When Sc2Ni3Be14 in R-3m is calculated with PET-OMat corrected by r²SCAN, by thermodynamic integration, the melting point is 1435 K, the heat of fusion by a potential corrected by DFT is 329 kJ/mol and the relative volume change upon melting from a DFT-corrected interatomic potential is 2.4 %.

We ran PET-MAD corrected by r²SCAN, by thermodynamic integration on Zr5SiSb3 in P63/mcm, No. 193 and found that its melting point is 2126 K, its heat of fusion by a potential corrected by DFT is 304.2 kJ/mol and its relative volume change upon melting from a DFT-corrected interatomic potential is 11.1 %.